Calculated properties

We ran r2SCAN on Mg₂SnGeN₄ in #31 and found that its r2SCAN phonon thermal conductivity in the a direction at room temperature from Boltzmann transport theory is 58.99 W/mK, its b-axis lattice thermal conductivity at room temperature from the Boltzmann transport equation with r2SCAN is 42.26 W/mK, its c-axis phonon thermal conductivity κph at room temperature (Boltzmann transport equation, r²SCAN meta-GGA) is 54.98 W/mK, its MFP below which phonons contribute 50% of κ_lat at room temperature (r²SCAN, BTE) is 390.2 nm, its directionally averaged lattice thermal conductivity κl at room temperature for a monoisotopic composition (Peierls–Boltzmann equation, r2SCAN) is 57.51 W/mK and its relative weight of four-phonon processes in the scattering of heat-conducting phonons at room temperature (r2SCAN Boltzmann transport) is 2.1 %.

We ran r2SCAN on defect chalcopyrite CoGa₂S₄ (remark: without scattering by spins) and found that its r2SCAN phonon thermal conductivity in the a direction at room temperature from Boltzmann transport theory is 15.35 W/mK, its b-axis lattice thermal conductivity at room temperature from the Boltzmann transport equation with r2SCAN is 15.35 W/mK, its c-axis phonon thermal conductivity κph at room temperature (Boltzmann transport equation, r²SCAN meta-GGA) is 19.90 W/mK, its directionally averaged lattice thermal conductivity κl at room temperature for a monoisotopic composition (Peierls–Boltzmann equation, r2SCAN) is 17.16 W/mK and its highest principal lattice thermal conductivity (LTC) at room temperature from an r2SCAN phonon BTE calculation is 19.90 W/mK.

We ran r2SCAN on CuMn₄GaS₈ in #216 (remark: without scattering by electrons or spins; metallic, and in good metals electrons carry most of the heat; the lattice part leaves out scattering by electrons, so may be too high) and found that its r2SCAN phonon thermal conductivity in the a direction at room temperature from Boltzmann transport theory is 6.01 W/mK, its b-axis lattice thermal conductivity at room temperature from the Boltzmann transport equation with r2SCAN is 6.01 W/mK, its c-axis phonon thermal conductivity κph at room temperature (Boltzmann transport equation, r²SCAN meta-GGA) is 6.01 W/mK, its directionally averaged lattice thermal conductivity κl at room temperature for a monoisotopic composition (Peierls–Boltzmann equation, r2SCAN) is 6.04 W/mK and its highest principal lattice thermal conductivity (LTC) at room temperature from an r2SCAN phonon BTE calculation is 6.01 W/mK.